According to MACE-MPA-0+D3(BJ) (machine-learned potential), NaTlSe2 [R-3m] has a single-crystal elastic constant C44 of 21.12 GPa, a Hill-averaged Poisson ratio of 0.317, an aggregate compressional wave velocity V_P of 3.066 km/s, an aggregate shear-wave velocity V_S of 1.587 km/s and a Debye temperature (elastic) of 181.8 K. At the SevenNet-l3i5+D3(BJ) (machine-learned potential) level, Al2GaN4Sc [P4mm, tetragonal] shows a single-crystal elastic constant C44 of 169.0 GPa, a Hill-averaged Poisson ratio of 0.245, an aggregate compressional wave velocity V_P of 9.102 km/s, an aggregate shear-wave velocity V_S of 5.292 km/s and a Debye temperature (elastic) of 828.9 K. According to DFT (PBEsol), xenotime yttrium phosphate has a single-crystal elastic constant C44 of 74.13 GPa, an ω_max(Γ) of the simulation cell of 1031 cm⁻¹, a Hill-averaged Poisson ratio of 0.310, an aggregate compressional wave velocity V_P of 7.350 km/s, an aggregate shear-wave velocity V_S of 3.858 km/s and a Debye temperature (elastic) of 563.4 K. At the DFT (PBEsol) level, Ag2ZnZr [Fm-3m, cubic] shows a single-crystal elastic constant C44 of 56.49 GPa and a Hill-averaged Poisson ratio of 0.401. According to DFT (r2SCAN), fluorite-type AuGa2 has a single-crystal elastic constant C44 of 26.24 GPa, a free-carrier plasma energy averaged over all directions of 7.707 eV, a direction-averaged resistivity scaling figure of merit (ρ_0λ) of 10.58 10⁻¹⁶ Ω m², a Hill-averaged Poisson ratio of 0.399, an aggregate compressional wave velocity V_P of 3.345 km/s and an aggregate shear-wave velocity V_S of 1.369 km/s. At the DFT (PBEsol) level, CaGaHSi [P3m1, trigonal] (ε_biax = +1.5% in the (0001) plane) shows a single-crystal elastic constant C44 of 39.48 GPa, a ΔE vs. the undeformed cell of 3.962 meV atom⁻¹, a Hill-averaged Poisson ratio of 0.185, an aggregate compressional wave velocity V_P of 5.660 km/s, an aggregate shear-wave velocity V_S of 3.519 km/s and a Debye temperature (elastic) of 451.4 K. According to DFT-LDA, Li2NaP [Fm-3m, cubic] has a single-crystal elastic constant C44 of 38.41 GPa, a Hill-averaged Poisson ratio of 0.201, an aggregate compressional wave velocity V_P of 6.719 km/s, an aggregate shear-wave velocity V_S of 4.109 km/s and a Debye temperature (elastic) of 555.8 K. At the PET-OMat-S (machine-learned potential) level, Co6NbW [P-6m2, hexagonal] shows a single-crystal elastic constant C44 of 109.1 GPa, a Hill-averaged Poisson ratio of 0.278, an aggregate compressional wave velocity V_P of 6.032 km/s, an aggregate shear-wave velocity V_S of 3.347 km/s and a Debye temperature (elastic) of 487.8 K.